Compound & Space group & Case & Theory & Absorption coefficient α at λ = 589 nm from the HSE06 band structure [per μm] & Independent-particle optical dielectric constant from the HSE06 band structure \\
\hline
inverse perovskite Sr₃GeO & Pnma & wavelength: 589 & HSE06 with independent particles & 22.83 & 10.60 \\